DFT results

β-CdP<sub>2</sub>, (103) surface plane, P termination above Cd, from the bulk band edges by r2SCAN meta-GGA → E<sub>vac</sub> − E<sub>CBM</sub> 3.7 eV
trigonal AcScAu<sub>2</sub>Ge<sub>2</sub> (P-3m1, trigonal) by r2SCAN meta-GGA → heat of formation -0.8 eV/atom
tetragonal Mg<sub>2</sub>CdHgTe<sub>4</sub> (I-4, tetragonal), -1.5% (001) biaxial strain by DD-RSH-CAM → theoretical smallest direct gap 2.063 eV
triclinic CoSnF<sub>4</sub> (P-1, triclinic) by r2SCAN+U → conduction-band density-of-states effective mass 16 m0, conduction-band effective DOS at room temperature 1.7e+21 per cm³, separation between the lowest conduction band and the next one of the same spin 0.00 eV, m<sub>h</sub> 2.7 m0, density of states effective mass of holes 3.0 m0, valence-band effective DOS at room temperature 1.3e+20 per cm³
Sc3Ni2CuAl3 (P-62m) by r2SCAN meta-GGA → interband part of Im ε(ω) at a photon energy of 3 eV 14, interband part of Im ε(ω) at a photon energy of 5 eV 8.2
trigonal Ga<sub>2</sub>BP<sub>3</sub> (P3m1, trigonal), neutral B vacancy (site 1 of 2), 48-atom simulation cell by DD-r2SCANH → largest atomic spin magnetic moment 0.142 Bohr magnetons
monoclinic Rb<sub>2</sub>CuV<sub>2</sub>O<sub>4</sub>(PO<sub>4</sub>)<sub>2</sub> (P2<sub>1</sub>/c, monoclinic) by HSE06 hybrid DFT → theoretical lowest direct bandgap 4.22 eV
rhombohedral SnS<sub>2</sub> (R-3m, rhombohedral), 2D sheet, thickness of 3 layers by rVV10 → cleavage energy 0.4 J/m^2
AgMnPdO4 (Imma), at 300 K by r2SCAN+U → phononic part of the thermal conductivity 4.6 W m-1 K-1, κ<sub>lat</sub> without phonon-isotope scattering 4.7 W m-1 K-1, lattice thermal conductivity of a polycrystal with 100 nm grains 3.5 W m-1 K-1, phonon thermal diffusivity 1.7 mm²/s, isochoric heat capacity Cv 2.68 MJ/(m³ K), anharmonic linewidth/frequency (heat-capacity-weighted, %) 2.0
Ra3AsBr3 (Pm-3m, #221) by r2SCAN+rVV10 → volume per atom 44 A^3/atom
tetragonal Ba<sub>4</sub>Bi<sub>3</sub>CuO<sub>12</sub> (I4/mmm, tetragonal) by r2SCAN+U → g(E<sub>F</sub>) 0.060 per eV per atom
tetragonal Fe<sub>4</sub>NiRh<sub>5</sub> (P4/mmm, tetragonal) by r2SCAN meta-GGA → unscreened Drude plasma frequency ħω_p 5.04 eV, unscreened plasma energy (minimum over polarisation directions) 4.67 eV, solar-weighted absorptance of an optically thick sample 39 %, visible light transmittance of a 10 nm film 15 %, energy width ΔE of the hyperbolic window 0.00 eV, avg. Im ε<sub>inter</sub> for λ from 800 to 2500 nm 32
monoclinic RbC<sub>3</sub>O<sub>3</sub> (C2/m, monoclinic) by r2SCAN meta-GGA → C<sub>44</sub> 4.6 GPa, C<sub>55</sub> 12.3 GPa, C<sub>66</sub> 11.2 GPa, C<sub>15</sub> -11.5 GPa, C<sub>25</sub> -6.7 GPa, C<sub>35</sub> -2.2 GPa
trigonal Zr<sub>3</sub>Te<sub>4</sub>S<sub>2</sub> (P3m1, trigonal) by r2SCAN+rVV10 → G-modulus 20.8 GPa, modulus of elasticity 50.7 GPa, negative ratio of transverse to axial strain 0.22, density 5.54 g/cm^3, bulk modulus B 26.9 GPa, universal anisotropy index A^U 2.0
tetragonal Ba<sub>4</sub>Hf<sub>3</sub>O<sub>10</sub> (I4/mmm, tetragonal), under an applied pressure of 8 GPa by r2SCAN meta-GGA → volume per atom 15 A^3/atom
Ti2RhPdAl2 (P-6m2) by r2SCAN meta-GGA → Ti 3d projected DOS at the Fermi level (states/eV per Ti atom) 1.11, Rh 4d projected DOS at the Fermi level (states/eV per Rh atom) 0.33, Pd 4d projected DOS at the Fermi level (states/eV per Pd atom) 0.17, Al 3p projected DOS at the Fermi level (states/eV per Al atom) 0.23
monoclinic Li<sub>2</sub>FeGaO<sub>4</sub> (P2/m, monoclinic) by r2SCAN+U → energy above hull (E<sub>hull</sub>) 39 meV/atom, density 4.70 g/cm^3
LaCe2Cu4Si4 (Immm) by r2SCAN meta-GGA → principal component of the electric field gradient at the lanthanum site 4.59 ×10²¹ V/m², EFG asymmetry (La) 0.41, magnitude of the La quadrupole coupling constant 22.9 MHz, maximum lanthanum nuclear quadrupole resonance (NQR) frequency 4.81 MHz
LuScNb2Si2 (Ima2) by r2SCAN+SOC → density of states N(E) averaged over approximately E<sub>F</sub> ± 0.4 eV 0.685 states/eV per atom
monoclinic La<sub>3</sub>AgO<sub>6</sub> (P2/m, monoclinic), Ag vacancy by r2SCAN with HSE06 band edges → N<sub>unpaired</sub> (q = +3) 2, N<sub>unpaired</sub> (q = +2) 1, N<sub>unpaired</sub> (q = +1) 0.00, N<sub>unpaired</sub> (q = 0) 1, N<sub>unpaired</sub> (q = -1) 0.00, N<sub>unpaired</sub> (q = -3) 0.00
orthorhombic FeRu<sub>3</sub> (Pmmn, orthorhombic) by r2SCAN meta-GGA → volume per atom 13 A^3/atom
triclinic C<sub>8</sub>H<sub>10</sub>Br<sub>2</sub>Cl<sub>4</sub>N<sub>6</sub>O<sub>2</sub>Pd (P-1, triclinic) by r2SCAN+rVV10 → principal component of the electric field gradient at the oxygen site -13.6 ×10²¹ V/m², EFG asymmetry (O) 0.41, magnitude of the O quadrupole coupling constant 8.41 MHz, maximum oxygen nuclear quadrupole resonance (NQR) frequency 2.44 MHz, principal component of the electric field gradient at the bromine site 83.5 ×10²¹ V/m², EFG asymmetry (Br) 0.04
monoclinic TlBiP<sub>2</sub>S<sub>6</sub> (P2<sub>1</sub>, monoclinic) by r2SCAN + spin-orbit coupling → spin splitting ΔE<sub>VB</sub> 0.00 meV, spin-orbit-induced spin splitting in the conduction band 260 meV, CB spin-splitting coefficient α 1.3 eV Å
tetragonal MnMoO<sub>4</sub> (P4/nbm, tetragonal), fixed CaMoO<sub>4</sub> cell by r2SCAN meta-GGA → theoretical band-gap energy 2.0 eV
monoclinic LiCuO<sub>2</sub> (C2/m, monoclinic) by r2SCAN+U → theoretical lowest direct bandgap 1.31 eV
BaLaZnNbO6 (P1) by r2SCAN shifted to the HSE06 gap → n(589 nm) at 28° from c 2.16, index of refraction at 15° to the b-axis for a wavelength of 589 nm 2.17, principal refractive index at 589 nm (24° from a) 2.19
trigonal HfVCAs (P-3m1, trigonal) by r2SCAN meta-GGA → reflectivity (450 nm) 43 %, reflectivity (550 nm) 49 %, reflectivity (633 nm) 53 %, reflectivity (650 nm) 54 %
tetragonal Zr<sub>2</sub>FePtSb<sub>2</sub> (I-42d, tetragonal) by HSE06 hybrid DFT → electronic part of the relative permittivity (ε<sub>el</sub>) 16.4, real part of the refractive index 4.05, birefringence magnitude 0.023, electronic zero-frequency reflectivity R(0) 0.365, α<sub>el</sub> 24.2 Å³ per formula unit
hexagonal Al<sub>8</sub>VMo<sub>3</sub>N<sub>16</sub>H<sub>8</sub> (P6<sub>3</sub>/mmc, hexagonal) by r2SCAN meta-GGA → heat of formation -0.9 eV/atom
monoclinic La<sub>2</sub>Pd<sub>4</sub>Sb<sub>2</sub>AsP (P2<sub>1</sub>/m, monoclinic), SL with (m, n) = (2, 2) by DFT (PBEsol) → density of states N(E) averaged over approximately E<sub>F</sub> ± 0.4 eV 0.378 states/eV per atom
monoclinic ScAl<sub>7</sub>N<sub>8</sub> (Cm, monoclinic) by r2SCAN meta-GGA → single-axis rms displacement u<sub>rms</sub> (Sc, 298 K) 0.059 Å, single-axis rms displacement u<sub>rms</sub> (Al, 298 K) 0.058 Å, single-axis rms displacement u<sub>rms</sub> (N, 298 K) 0.061 Å
Al-B-Si-O glass (cation ratio Al:B:Si = 75:15:10) by r2SCAN+rVV10 (remark: a learned potential made the glass) → density 2.868 g/cm^3, modulus of elasticity 124.266 GPa, average coordination number of the cations 4.258, mean bond length 1.745 Å, formation energy -3.072 eV/atom